Calculated properties

* Ba2ScWO6 [R-3m]: HSE06 sizes of the largest moments within atomic spheres (W) 0.41 μB